trigonal CsLiHgF6 (space group P-31m, no. 162) | PET-MAD-S 1.6 (machine-learned potential) | volume of the unit cell (Z = 2) 325.8 Å³
Ba2TiSnO6 (space group Fm-3m) | SCAN | volume of the unit cell 535.3 Å³ | number of formula units Z 4 | volume per atom 13.38 Å³
cubic K3OI (space group Pm-3m, no. 221) | r²SCAN+rVV10 | volume of the unit cell (Z = 1) 144.8 Å³
Tc2Si (space group Pnma) | r²SCAN | volume of the unit cell (12 atoms) 162.4 Å³ | volume per atom 13.53 Å³
monoclinic Ta3Ni2Ga (space group C2/m, no. 12) | r²SCAN | volume of the unit cell 2271 Å³ | number of atoms in the cell 156
monoclinic NaSrCaGeN3 (space group C2/m, no. 12) | r²SCANh | volume of the unit cell 416.1 Å³ | number of formula units Z 4 | volume per atom 14.86 Å³
tetragonal Pd4CuInSi (space group P4/mmm, no. 123) | r²SCAN | volume of the unit cell 106.8 Å³ | number of atoms in the cell 7 | volume per atom 15.25 Å³
fcc scandium | LDA | volume of the unit cell 90.18 Å³ | number of atoms in the cell 4
tetragonal V7Cr (space group P-4m2, no. 115) | r²SCAN | volume of the unit cell (Z = 1) 105.9 Å³ | volume per atom 13.24 Å³
Re4As5S4 (space group F-43m) | r²SCAN | volume of the unit cell 982.3 Å³ | number of atoms in the cell 52 | volume per atom 18.89 Å³
tetragonal V2CrZn (space group P4/mmm, no. 123) | r²SCAN | volume of the unit cell 51.72 Å³ | number of formula units Z 1 | volume per atom 12.93 Å³
W4S3Se5 (space group P3m1) | PBE+D3(BJ) | volume of the unit cell 226.1 Å³ | number of formula units Z 1
monoclinic Fe3Co2PtNi6 (space group Pm, no. 6) | EAM (force field) | volume of the unit cell (12 atoms) 134.8 Å³
triclinic NH4HPCl3 (space group P-1, no. 2) | r²SCAN+D4 | volume of the unit cell (Z = 2) 303.0 Å³ | volume per atom 15.15 Å³
La6As2Se3S (space group C2) | GGA-PBEsol | volume of the unit cell (24 atoms) 653.4 Å³
orthorhombic MnCo2B4 (space group Immm, no. 71) | r²SCAN | volume of the unit cell (14 atoms) 106.3 Å³
tetragonal CrSb (chromium antimonide) (space group P4/nmm, no. 129) | r²SCAN | volume of the unit cell 84.28 Å³ | number of formula units Z 2
monoclinic ZrNbSe4 (space group P2/m, no. 10) | rVV10 | volume of the unit cell 145.0 Å³ | number of atoms in the cell 6
monoclinic RbCu3O2 (space group C2/c, no. 15) | GGA-PBEsol | volume of the unit cell 486.2 Å³ | number of formula units Z 4
tetragonal ScMnNS (space group P4/mmm, no. 123) | r²SCAN | volume of the unit cell (Z = 1) 56.34 Å³
orthorhombic Co3NiSi8 (space group Pmmm, no. 47) | MACE-MPA-0 (machine-learned potential) | volume of the unit cell 156.6 Å³ | number of atoms in the cell 12 | volume per atom 13.05 Å³
Th5Ge4Se (space group Immm) | r²SCAN | volume of the unit cell 560.4 Å³ | number of atoms in the cell 20
orthorhombic MgYHgTl (space group Imm2, no. 44) | PET-MAD-S 1.6 (machine-learned potential) | volume of the unit cell 190.1 Å³ | number of atoms in the cell 8
trigonal NaMgUBr6 (space group P-31c, no. 163) | r²SCAN+U | volume of the unit cell 578.3 Å³ | number of atoms in the cell 18
orthorhombic Ca2AlSi3 (space group Imm2, no. 44) | r²SCAN | volume of the unit cell (12 atoms) 251.9 Å³ | volume per atom 20.99 Å³
monoclinic Rb2YSbTe4 (space group P2/m, no. 10) | GGA-PBEsol | volume of the unit cell (8 atoms) 290.0 Å³
cubic Nb3CrC4 (space group Pm-3m, no. 221) | MACE-MPA-0 (machine-learned potential) | volume of the unit cell 86.84 Å³ | number of atoms in the cell 8 | volume per atom 10.86 Å³
rhombohedral ZnAlAsSe (space group R3m, no. 160) | HSE06+D3 | volume of the unit cell (hexagonal axes) 265.3 Å³ | number of formula units Z 3
tetragonal Zr3V2Zn (space group P4/mmm, no. 123) | GGA-PBEsol (remark: not the ground state; doubtful) | volume of the unit cell (Z = 1) 105.9 Å³
Mg2PbSe2S (space group C2/m) | r²SCAN | volume of the unit cell (12 atoms) 268.6 Å³
hexagonal ScTi8B18 (space group P6/mmm, no. 191) | r²SCAN | volume of the unit cell (Z = 1) 233.8 Å³
CoSn3O7 (space group P-1) | r²SCAN | volume of the unit cell (Z = 2) 262.0 Å³ | volume per atom 11.91 Å³